DFT results

wurtzite AlP (P6$_{3}$mc); GFN1-xTB (tight binding); mean atomic volume 21.5 Å3/atom